Formula; Symmetry; Functional; Result; expt.
Sr3GaRhO6; R-3c; r²SCAN; "shear modulus 66.8 GPa; Young's modulus (Y) 170 GPa; Poisson coefficient 0.28; crystal density 6.06 g/cm^3; bulk modulus of elasticity 126 GPa; A^U 0.45"; -
Sr2Ag4Zn5; Fmmm; r²SCAN; "shear modulus 22.2 GPa; Young's modulus (Y) 59.3 GPa; Poisson coefficient 0.34; crystal density 6.77 g/cm^3; bulk modulus of elasticity 59.3 GPa; A^U 0.44"; -
Mg5Rh6P; Immm; r²SCAN; "shear modulus 74.4 GPa; Young's modulus (Y) 190 GPa; Poisson coefficient 0.27; crystal density 7.52 g/cm^3; bulk modulus of elasticity 140 GPa; A^U 0.05"; -
CsSbF6 (caesium hexafluoroantimonate); R-3; r²SCAN; "shear modulus 6.9 GPa; Young's modulus (Y) 17.8 GPa; Poisson coefficient 0.30; crystal density 4.24 g/cm^3; bulk modulus of elasticity 14.6 GPa; A^U 3.3"; -
MnF3; C2/c; r2SCAN+U; "shear modulus 23.4 GPa; Young's modulus (Y) 54.0 GPa; Poisson coefficient 0.16; crystal density 3.67 g/cm^3; bulk modulus of elasticity 20.4 GPa; A^U 3.2"; density = 3.701 g/cm³ (monoclinic, VF3 type, powder, 291 K, X-ray diffraction)
Ti2WO6; P-31m; r2SCAN+U+rVV10; "shear modulus 117 GPa; Young's modulus (Y) 303 GPa"; -
Zr2Mn4P3; P-62m; r²SCAN; "shear modulus 98 GPa; Young's modulus (Y) 241 GPa"; -
Ta2CTe2; P-3m1; r2SCAN+rVV10; "shear modulus 49.9 GPa; Young's modulus (Y) 119 GPa; Poisson coefficient 0.19; crystal density 10.6 g/cm^3; bulk modulus of elasticity 53.3 GPa; A^U 2.5"; -
MnFe2Rh3; P4/mmm; r²SCAN; "shear modulus 107 GPa; Young's modulus (Y) 271 GPa; Poisson coefficient 0.27; crystal density 9.58 g/cm^3; bulk modulus of elasticity 196 GPa; A^U 0.13"; -
FeCo3Ge; R-3m; r²SCAN; "shear modulus 97 GPa; Young's modulus (Y) 252 GPa"; -
Mg10Sb2Te7; Imm2; r2SCAN+rVV10; "shear modulus 15 GPa; Young's modulus (Y) 39 GPa"; -
CaGeSe2; Pm; r2SCAN+rVV10; "shear modulus 23 GPa; Young's modulus (Y) 59 GPa"; -
V4SiO6; Pnma; r2SCAN+U; "shear modulus 112 GPa; Young's modulus (Y) 279 GPa"; -
SrCa3Pb2Sn2Po6Te2; Fmmm; r2SCAN+rVV10; "shear modulus 23 GPa; Young's modulus (Y) 58 GPa"; -
Sr3Pt3Si; C2/m; r²SCAN; "shear modulus 25 GPa; Young's modulus (Y) 64 GPa"; -
EuAl2Cl8; P2/c; r2SCAN+rVV10; "shear modulus 6.4 GPa; Young's modulus (Y) 17.0 GPa; Poisson coefficient 0.32; crystal density 2.75 g/cm^3; bulk modulus of elasticity 13.6 GPa; A^U 2.9"; -
Ni5Sb(PO4)6; R3; r2SCAN+U; "shear modulus 50.3 GPa; Young's modulus (Y) 130 GPa; Poisson coefficient 0.29; crystal density 3.81 g/cm^3; bulk modulus of elasticity 104 GPa; A^U 0.08"; -
C15H10ClNO2; P-1; r2SCAN+rVV10; "shear modulus 4.5 GPa; Young's modulus (Y) 12.1 GPa; Poisson coefficient 0.35; crystal density 1.52 g/cm^3; bulk modulus of elasticity 13.4 GPa; A^U 2.9"; -
Ta2MnAl3; P6_3/mmc; r2SCAN+rVV10; "shear modulus 122 GPa; Young's modulus (Y) 292 GPa"; -
BaHfN2; P4/nmm; r²SCAN; "shear modulus 44.9 GPa; Young's modulus (Y) 119 GPa; Poisson coefficient 0.32; crystal density 7.97 g/cm^3; bulk modulus of elasticity 109 GPa; A^U 1.5"; -
MnPdIrO6; P-31c; r2SCAN+U; "shear modulus 59.6 GPa; Young's modulus (Y) 151 GPa; Poisson coefficient 0.27; crystal density 7.65 g/cm^3; bulk modulus of elasticity 99.3 GPa; A^U 1.4"; -
TiCuGaGe; P4/nmm; r²SCAN; "shear modulus 73.5 GPa; Young's modulus (Y) 184 GPa; Poisson coefficient 0.25; crystal density 7.14 g/cm^3; bulk modulus of elasticity 122 GPa; A^U 0.27"; -
Sr3AlHO4; I4/mcm; r2SCAN+rVV10; "shear modulus 63 GPa; Young's modulus (Y) 155 GPa"; -
YPdGa2; Cmcm; r²SCAN; "shear modulus 55.3 GPa; Young's modulus (Y) 141 GPa; Poisson coefficient 0.28; crystal density 7.58 g/cm^3; bulk modulus of elasticity 106 GPa; A^U 0.41"; -
Y5ScAl6; Immm; r²SCAN; "shear modulus 37.0 GPa; Young's modulus (Y) 94.1 GPa; Poisson coefficient 0.27; crystal density 3.98 g/cm^3; bulk modulus of elasticity 68.0 GPa; A^U 4.6"; -
RhTiRuSe4; Cm; r²SCAN; "shear modulus 45.5 GPa; Young's modulus (Y) 119 GPa; Poisson coefficient 0.31; crystal density 7.29 g/cm^3; bulk modulus of elasticity 100 GPa"; -
ScZr4In5; P4/mmm; r²SCAN; "shear modulus 52.0 GPa; Young's modulus (Y) 132 GPa; Poisson coefficient 0.27; crystal density 7.42 g/cm^3; bulk modulus of elasticity 93.8 GPa; A^U 0.71"; -
Sc2Ti6TaN9; P-31m; r²SCAN; "shear modulus 191 GPa; Young's modulus (Y) 467 GPa"; -
La3CuAg; Cmcm; r²SCAN; "shear modulus 19.3 GPa; Young's modulus (Y) 50.0 GPa; Poisson coefficient 0.30; crystal density 6.81 g/cm^3; bulk modulus of elasticity 40.8 GPa; A^U 0.10"; -
MgPt5Bi; P4/mmm; r²SCAN; "shear modulus 62.1 GPa; Young's modulus (Y) 166 GPa; Poisson coefficient 0.34; crystal density 16.3 g/cm^3; bulk modulus of elasticity 170 GPa; A^U 0.36"; -
SrCa2F7; C2/m; r²SCAN; "shear modulus 27.6 GPa; Young's modulus (Y) 73.3 GPa; Poisson coefficient 0.33; crystal density 3.40 g/cm^3; bulk modulus of elasticity 71.0 GPa; A^U 1.3"; -
Ca2Ni3; Cmce; r²SCAN; "shear modulus 33.8 GPa; Young's modulus (Y) 88.2 GPa; Poisson coefficient 0.31; crystal density 4.80 g/cm^3; bulk modulus of elasticity 74.9 GPa; A^U 0.33"; -